formula & symmetry & system & method & remark & result \\
\hline
LiZn$_{14}$Ge$_{16}$AsO$_{48}$ & #146 & no spin & r²SCANh & - & ΔE$_f$ -1.75 eV/atom \\
Si(111)–YSe interface & - & - & r²SCAN with HSE06 band edges & this method failed its lab check & Φ$_{Bn}$ 0.27 eV; Φ$_{Bp}$ 0.85 eV \\